r²SCAN+rVV10 predicts that InGaSbSe (P-3m1, #164) has a volume of the conventional unit cell (Z = 2) of 234.2 Å³ and a volume per atom of 29.28 Å³. HSE06 gives V₃Se (Pm-3n, #223) a volume of the conventional unit cell (Z = 2) of 101.2 Å³.